- RbCdSb (space group P-6m2), element: Rb: PBEsol, harmonic PBEsol rms displacement of Rb along one axis at 298 K 0.172 angstrom